First-principles data

Zn3BeO4 in I-42m, temperature: 300
functional: Boltzmann equation in the hybrid HSE06
mean lattice thermal conductivity at 300 K by the Boltzmann equation in HSE06: 24.62 W/(m K)
lattice thermal conductivity in its worst direction at 300 K by the Boltzmann equation in HSE06: 23.63 W/(m K)
ratio of the best direction's lattice thermal conductivity to the worst's at 300 K by the Boltzmann equation in HSE06: 1.06
mean width of the phonons, as a share of their frequency, at 300 K by the Boltzmann equation in HSE06: 0.89 %
share of the lattice thermal conductivity that is tunnelling between modes at 300 K by the Boltzmann equation in HSE06: 0.91 %